Simulation summary

Calculations on BaRu2SiP in I4mm with PBEsol yield a (ρλ)_ab of 24.88 10⁻¹⁶ Ω m², a ρλ along the c-axis of 13.16 10⁻¹⁶ Ω m², a ν (Hill average) of 0.212, a speed of sound (longitudinal, polycrystalline) of 4.824 km s⁻¹, a transverse sound velocity v_t of the polycrystalline aggregate of 2.918 km s⁻¹ and a θ_D^el of 358.1 K.

With r2SCAN, we obtain for Zr2GaC in R3m a (ρλ)_ab of 14.21 10⁻¹⁶ Ω m² and a ρλ along the c-axis of 73.26 10⁻¹⁶ Ω m².